tetragonal Ra2CuHgO4 (space group P4/mmm, No. 123) / r2SCAN+U / volume 19.3 Å³ per atom
α-SrAl2O4, O interstitial (O_i), Δμ at the growth limit of lowest defect ΔHf / r2SCAN with HSE06 band edges / formation energy with Fermi level at valence band top (charge +2) 1.96 eV / formation energy with Fermi level at valence band top (charge +1) 1.74 eV / formation energy with Fermi level at valence band top (charge 0) 2.44 eV / formation energy with Fermi level at valence band top (charge -1) 5.18 eV / formation energy with Fermi level at valence band top (charge -2) 8.21 eV
CuPt-ordered InGaP2 (space group R3m, No. 160) / DFT-r2SCAN / electrons per atom (filled shells, In 5s) 1.0 / band centre from the valence band top (filled shells, In 5s) -6.21 eV / electrons per atom (filled shells, In 5p) 1.7 / electrons per atom (filled shells, Ga 4s) 1.0 / band centre from the valence band top (filled shells, Ga 4s) -7.14 eV / electrons per atom (filled shells, Ga 4p) 1.8
monoclinic RhAsP (space group P21/c, No. 14), holes / HSE06 + SOC / Seebeck coefficient at 600 K (doping 1e+18 per cm³) 570 μV/K / Seebeck coefficient at 600 K (doping 1e+19 per cm³) 374 μV/K / Seebeck coefficient at 600 K (doping 1e+20 per cm³) 187 μV/K / Seebeck coefficient at 600 K (doping 1e+21 per cm³) 78 μV/K
orthorhombic Fe32AsSe8S23 (space group Cmm2, No. 35) / DFT-r2SCAN / density 4.15 g/cm³ / energy above competing phases 11 meV/atom / cohesive energy 4.25 eV/atom / states at Fermi level 0.18 per eV per atom
hexagonal La3CoAlS7 (space group P63, No. 173) / DFT-r2SCAN / highest phonon frequency 490 cm-1 / highest longitudinal phonon frequency at gamma 487 cm-1 / mean phonon frequency 197 cm-1 / Debye temperature of the mean phonon frequency 379 K / widest phonon gap 67 cm-1 / zero point energy 36.7 meV/atom
a-Si–Al–Zr–O (15 at.% Si, 14.3 at.% Al, 6.4 at.% Zr and 64.3 at.% O) / r2SCAN+rVV10 (remark: a learned potential made the glass) / density 3.044 g/cm³ / Young's modulus 94.631 GPa / mean coordination of the cations 4.493 / mean bond length 1.806 Å / formation energy -3.151 eV/atom
rhombohedral CdInPSe (space group R3m, No. 160), P-on-Se antisite (P_Se) / r2SCAN+rVV10 with HSE06 band edges / transition level above valence band (0/-1) 0.05 eV / transition level below conduction band (0/-1) 1.31 eV
rosiaite-type lead metaantimonate (11-20) on a rhombohedral manganese titanate (0001) substrate / r2SCAN+rVV10 / work of separation 1.50 J/m² / shortest distance across 1.87 Å / interface dipole 0.99 eV
triclinic Na4GeO4 (space group P-1, No. 2) / DFT-r2SCAN / rms displacement along one axis at 0 K (Na) 0.064 Å / rms displacement along one axis at 0 K (Ge) 0.037 Å / rms displacement along one axis at 0 K (O) 0.061 Å
cubic scandium oxide (110) contacted by orthorhombic scandium monosilicide (111) / r2SCAN+rVV10 with HSE06 band edges (remark: this method failed a lab check: a barrier's change between two metals on one substrate) / electron barrier 1.30 eV / hole barrier 4.39 eV
cubic LiNi2Si(110) (space group Fm-3m, No. 225), film thickness 5.8 Å / r2SCAN+rVV10 / surface energy 1.67 J/m²
orthorhombic Y3Ga8Al3 (space group Immm, No. 71) / DFT-r2SCAN / mean Bader charge (Y) 1.55 e / mean Bader charge (Ga) -0.77 e / mean Bader charge (Al) 0.49 e
rhombohedral Sr8RuRhO12 (space group R-3, No. 148) / MACE-MPA-0 (machine-learned potential) / energy of formation -2.45 eV per atom
cubic NaClO3 (space group P213, No. 198) / BLYP / static permittivity 5.9 [expt.: static permittivity 5.76 (single crystal, constant stress)]
orthorhombic Bi4Se3S3 (space group Pmc21, No. 26), Pb atom occupying a Bi lattice site (Pb_Bi), Wyckoff position 2a at (0, 0.09, 0), chemical potentials most favourable to the defect / r2SCAN+rVV10 with HSE06 band edges / formation energy with Fermi level at valence band top (charge +1) 0.41 eV / formation energy with Fermi level at valence band top (charge -1) 0.98 eV
L12 CrPt3 (space group Pm-3m) / LAK / density of states within about 0.2 eV of the Fermi level 1.322 states/eV per atom / spin polarisation near the Fermi level 49.14 % / largest spin moment on one atom 3.266 μB [expt.: ordered moment 2.22 μB (for Cr, 300 K, ordered alloy)]
Ca2Rh4GeP3 (space group P-4m2) / DFT-r2SCAN / nearest neighbours (Rh–P) 2.32 Å / nearest neighbours (Rh–Ge) 2.41 Å / nearest neighbours (Ca–Rh) 3.10 Å
tetragonal Sc2Al3 (space group P4/m, No. 83) / DFT-HSE06 / lowest optical phonon at the zone centre (negative if imaginary) 122.1 cm⁻¹
cubic BaSrZrSnO6 (space group F-43m, No. 216) / DFT-r2SCAN / energy above hull 20 meV/atom / cohesive energy 6.02 eV/atom / density 6.24 g/cm³ / formation energy with spin-orbit coupling -3.031 eV/atom
tetragonal Y2GeS (space group I-42d, No. 122), same cell size and shape as In2GeS / DFT-r2SCAN / lowest optical phonon at the zone centre (negative if imaginary) -35.65 cm⁻¹
trigonal CsLaCdBr6 (space group P-31c, No. 163) / r2SCAN+rVV10 / energy above hull 84 meV/atom / cohesive energy 3.46 eV/atom / density 3.90 g/cm³
orthorhombic AuCr7N16 (space group Amm2, No. 38) / DFT-r2SCAN / density 6.12 g/cm³ / energy above competing phases 496 meV/atom / cohesive energy 4.36 eV/atom / states at Fermi level 0.31 per eV per atom
rhombohedral BaNi2Cd (space group R-3m, No. 166) / DFT-PBEsol / volume 22.1 Å³ per atom